Simulation summary

Calculations on HfPtCuAl [F-43m] with DFT (r2SCAN) yield a ⟨q_Bader⟩(Hf) of 1.72 e, a ⟨q_Bader⟩(Pt) of -2.65 e, a ⟨q_Bader⟩(Cu) of -0.59 e and a ⟨q_Bader⟩(Al) of 1.52 e.

Calculations on Ti8MnGa2 [Immm] with DFT (r2SCAN) yield a ⟨q_Bader⟩(Ti) of 0.74 e, a ⟨q_Bader⟩(Mn) of -2.20 e and a ⟨q_Bader⟩(Ga) of -1.85 e.